According to r2SCAN+rVV10, titanium(II) selenide (TiSe) (P2_1/m) has a hull distance of 73 meV/atom, an E_coh of 5.06 eV/atom, a N(EF) of 0.49 per eV per atom, a bare electronic specific heat coefficient γ of 2.30 mJ/(mol K²) and a D_calc of 5.70 g cm⁻³.

According to DFT (r2SCAN), TaMo6 (R-3) has a hull distance of 22 meV/atom, an E_coh of 6.02 eV/atom, a N(EF) of 0.49 per eV per atom, a bare electronic specific heat coefficient γ of 8.12 mJ/(mol K²), a D_calc of 11.27 g cm⁻³ and an E_form (SOC) of -0.062 eV/atom.

According to DFT (r2SCAN), Ca5Pt2Sn5 (C2/m) has a hull distance of 104 meV/atom, an E_coh of 3.94 eV/atom, a N(EF) of 0.52 per eV per atom, a bare electronic specific heat coefficient γ of 14.6 mJ/(mol K²), a D_calc of 6.37 g cm⁻³ and an E_form (SOC) of -0.761 eV/atom.

At the DFT (r2SCAN) level, SrMg2Au4Zn (R-3m) shows a hull distance of 72 meV/atom, an E_coh of 3.10 eV/atom, a N(EF) of 0.30 per eV per atom, a bare electronic specific heat coefficient γ of 5.60 mJ/(mol K²), a D_calc of 9.98 g cm⁻³ and an E_form (SOC) of -0.559 eV/atom.

At the DFT (r2SCAN) level, Ta2MnCo (Fm-3m) shows a hull distance of 46 meV/atom, an E_coh of 6.11 eV/atom, a N(EF) of 0.31 per eV per atom, a bare electronic specific heat coefficient γ of 2.96 mJ/(mol K²), a D_calc of 13.82 g cm⁻³ and an E_form (SOC) of -0.154 eV/atom.

At the DFT (r2SCAN) level, V4MnFe (C2/m) shows a hull distance of 14 meV/atom, an E_coh of 4.55 eV/atom, a N(EF) of 0.59 per eV per atom, a bare electronic specific heat coefficient γ of 8.28 mJ/(mol K²) and a D_calc of 6.80 g cm⁻³.

According to DFT (r2SCAN), Sr2Au3Zn (Fmmm) has a hull distance of 1 meV/atom, an E_coh of 3.27 eV/atom, a N(EF) of 0.52 per eV per atom, a bare electronic specific heat coefficient γ of 7.38 mJ/(mol K²), a D_calc of 9.13 g cm⁻³ and an E_form (SOC) of -0.715 eV/atom.

At the DFT (r2SCAN) level, Ca7Al3N2 (Cmmm) shows a hull distance of 27 meV/atom, an E_coh of 3.50 eV/atom, a N(EF) of 0.46 per eV per atom, a bare electronic specific heat coefficient γ of 12.8 mJ/(mol K²) and a D_calc of 2.26 g cm⁻³.

At the DFT (r2SCAN) level, La2Pd4P3 (I-4m2) shows a hull distance of 0.0 meV/atom, an E_coh of 5.01 eV/atom, a N(EF) of 0.23 per eV per atom, a bare electronic specific heat coefficient γ of 4.86 mJ/(mol K²) and a D_calc of 7.77 g cm⁻³.

At the DFT (r2SCAN) level, Ti4NiRh3 (P4/mmm) shows a hull distance of 43 meV/atom, an E_coh of 5.64 eV/atom, a N(EF) of 1.17 per eV per atom, a bare electronic specific heat coefficient γ of 22.00 mJ/(mol K²) and a D_calc of 8.07 g cm⁻³.

At the DFT (r2SCAN) level, Au4GaSn (C2/m) shows a hull distance of 67 meV/atom, an E_coh of 3.35 eV/atom, a N(EF) of 0.38 per eV per atom, a bare electronic specific heat coefficient γ of 5.40 mJ/(mol K²), a D_calc of 13.52 g cm⁻³ and an E_form (SOC) of -0.052 eV/atom.

According to DFT (r2SCAN), Y3GaSe2 (Immm) has a hull distance of 2 meV/atom, an E_coh of 5.03 eV/atom, a N(EF) of 0.19 per eV per atom, a bare electronic specific heat coefficient γ of 2.76 mJ/(mol K²) and a D_calc of 5.55 g cm⁻³.

According to DFT (r2SCAN), Sc10In3Te3 (P-62m) has a hull distance of 35 meV/atom, an E_coh of 4.14 eV/atom, a N(EF) of 0.49 per eV per atom, a bare electronic specific heat coefficient γ of 18.4 mJ/(mol K²), a D_calc of 5.27 g cm⁻³ and an E_form (SOC) of -0.741 eV/atom.

According to DFT (r2SCAN), Ba2Au4Zn3Ga (P-4m2) has a hull distance of 19 meV/atom, an E_coh of 3.07 eV/atom, a N(EF) of 0.43 per eV per atom, a bare electronic specific heat coefficient γ of 10.1 mJ/(mol K²), a D_calc of 9.72 g cm⁻³ and an E_form (SOC) of -0.572 eV/atom.

According to DFT (r2SCAN), La2RhAuGa (P2_1/m) has a hull distance of 80 meV/atom, an E_coh of 4.72 eV/atom, a N(EF) of 0.75 per eV per atom, a bare electronic specific heat coefficient γ of 8.80 mJ/(mol K²), a D_calc of 8.93 g cm⁻³ and an E_form (SOC) of -0.821 eV/atom.

According to DFT (r2SCAN), Ni3Cu (Pmmn) has a hull distance of 67 meV/atom, an E_coh of 4.40 eV/atom, a N(EF) of 0.86 per eV per atom, a bare electronic specific heat coefficient γ of 8.16 mJ/(mol K²) and a D_calc of 9.27 g cm⁻³.